BaZn2As2 (space group #164) by r2SCAN → barium 5p occupation number per atom 6.0, normalized first moment of the occupied Ba 5p projected density of states about the VBM -13.59 eV, zinc 3d occupation number per atom 10, normalized first moment of the occupied Zn 3d projected density of states about the VBM -7.19 eV, arsenic 4s occupation number per atom 1.8, normalized first moment of the occupied As 4s projected density of states about the VBM -10.64 eV